Computed values

Task: estimate the r2SCAN+rVV10, harmonic result for La₅Te₄I (R3̄m).
Answer: lowest wavenumber of the cell-doubling phonons calculated with r2SCAN (negative if imaginary) -20 1/cm, largest vibrational wavenumber at the Brillouin-zone centre (r2SCAN, LO shift omitted) 153 1/cm, frequency of the lowest-lying optic mode at the Brillouin-zone centre (r²SCAN, imaginary taken as negative) 45 1/cm, maximum phonon frequency (r2SCAN) 153 1/cm and largest imaginary phonon frequency (r2SCAN, given as negative, 0 if none) -20 1/cm

Task: estimate the r2SCAN+rVV10 result for Cd₂TeS (I4̄2d).
Answer: density 5.42 g cm⁻³, energy relative to competing phases 19 meV atom⁻¹ and E_coh 2.69 eV atom⁻¹

Q: What does r2SCAN with HSE06 band edges give for S on the O site in disilicon dinitride oxide (Si₂ON₂) (Cmc2₁) (in the growth that favours it most)?
A: The E_form at the VBM (q = -1) is 7.18 eV, the E_form at the VBM (q = -2) is 12.67 eV and the E_form at the VBM (q = -3) is 19.82 eV.

Q: What does r²SCAN give for HfNb₂Ru₅B₂ (Cmmm)?
A: The real part of the dielectric function at 633 nm is 23 and the imaginary part of the relative permittivity at 633 nm is 33.

Task: estimate the r2SCAN+U shifted to the HSE06 gap result for K₃Sr₂MoO₆ (C2/m).
Answer: theoretical excess of the optical onset over the energy gap 0.02 eV, direct absorption onset at α = 10 μm⁻¹ 3.94 eV, direct absorption coefficient at 589 nm 3.3 per μm and maximum theoretical PV efficiency for a 0.5-micrometer-thick absorber (direct absorption only) 7.5 %

Task: estimate the r²SCAN result for Ti₄C₂S (Cmcm).
Answer: C44 72.6 GPa, C55 121 GPa and C66 151 GPa

Task: estimate the r2SCAN with HSE06 band edges result for S vacancy in AgGaS2 (Pna21) (site 4a at 0.1 0.14 0.61, in the growth that favours it most).
Answer: defect formation energy E^f for a mid-gap Fermi level 1.75 eV

Q: What does r2SCAN+U give for FeSc₃O₆ (P6̄m2)?
A: The net magnetic moment μ is 0.00 μ_B/atom.